First-principles data

PBEsol+D3(BJ) predicts that the (101̄1) facet of hexagonal Ca₃Sn [P6₃/m] (film thickness 12.4 Å) (remark: doubtful: it includes the strain energy of another functional's geometry) has a γ_surf of 1.10 J/m^2.
DFT-r2SCAN predicts that the (011̄2) facet of trigonal Sc₄Cr₂O₉ [P3̄c1] has a γ_surf of 1.39 J/m^2.